DFT results

Q: What does vdW-DF-C09 give for germanium monosulfide (Cmcm, #63)?
A: The unit cell volume is 186.9 Å³ and the number of atoms in the cell is 8.